[hybrid DFT (HSE06)] pyrite-type magnesium ditelluride, (1 0 0) face, terminated by Te over Mg, from the bulk band edges: surface ionization energy = 5.52 eV
[hybrid DFT (HSE06)] InGa3O6 (P-1, triclinic), (0 1 1) face, terminated by Ga over O, from the bulk band edges: surface ionization energy = 9.10 eV
[r2SCAN+rVV10] Rb2CdCl4 (I4/mmm), (001) surface, ending in Cl over Rb, from the bulk band edges: surface ionization energy = 6.39 eV
[DFT (r2SCAN)] ScSe2 (C2/m, monoclinic), (2 0 -1) face, terminated by Se over ScSe, from the bulk band edges: surface ionization energy = 5.43 eV
[DFT (r2SCAN)] Mg3Ta6O11 (P-3m1), (0001) surface, ending in Mg over 3 O, from the bulk band edges: surface ionization energy = 3.24 eV
[hybrid DFT (HSE06)] K2Mg2Si2O7 (P-31m), (0001) surface, ending in half a plane of K2O over Si, from the bulk band edges: surface ionization energy = 5.54 eV
[r2SCAN+rVV10] Cs2SrCdI6 (P21/c, monoclinic), (1 0 0) face: surface ionization energy = 6.07 eV
[hybrid DFT (HSE06)] C3H6MnN4O4 (Pca21, orthorhombic), (1 0 0) face, terminated by a half-occupied layer of H over O, from the bulk band edges: surface ionization energy = 6.22 eV
[hybrid DFT (HSE06)] Ga2TaSbO8 (Cmmm, orthorhombic), (0 1 0) face, terminated by 2 O over Ga2TaSbO4, from the bulk band edges: surface ionization energy = 8.51 eV
[hybrid DFT (HSE06)] CaMnO3 (Pnma), (001) surface, ending in 2 O over O, from the bulk band edges: surface ionization energy = 7.34 eV
[hybrid DFT (HSE06)] parawollastonite (calcium metasilicate), (1 0 0) face, terminated by O over Si, 2 O and O, from the bulk band edges: surface ionization energy = 9.17 eV